* BaAs2 in Pc: r²SCAN + spin-orbit coupling (remark: The undoped crystal's own electrons and holes change the coefficient by 10 μV/K or more up to 10¹⁹ per cm³ at 600 K and up to 10²⁰ at 900 K, and the second set's often at heavier doping and lower temperature too. Those values, of which some even have their sign reversed, hang on the gap, and on giving electrons and holes the same relaxation time. r2SCAN usually makes a gap too narrow. HSE06 gives these bands a gap of 0.82 eV) intrinsic Seebeck coefficient at 300 K with DOS scattering -860 μV/K, intrinsic Seebeck coefficient at 600 K with DOS scattering -437 μV/K, intrinsic Seebeck coefficient at 900 K with DOS scattering -287 μV/K